We ran DFT-r2SCAN on AuCuHgSnS4 (space group I-4) and found that its unit cell volume is 363.6 Å³, its number of atoms in the cell is 16 and its volume per atom is 22.72 Å³.
We ran DFT (LDA) on Mn3CdGe2 (space group P6/mmm) and found that its unit cell volume is 89.05 Å³ and its number of formula units Z is 1.
When BaSr3O4 (space group Cmmm) is calculated with PBEsol+D3(BJ), the unit cell volume is 277.1 Å³, the number of formula units Z is 2 and the volume per atom is 17.32 Å³.
When CsCl-type CoTi is calculated with EAM (force field), the unit cell volume is 28.36 Å³ and the number of atoms in the cell is 2.